{"compound": "SrV2O5", "space_group": "Pmmn, No. 59", "method": "HSE06", "formation energy per atom [eV per atom]": -2.9}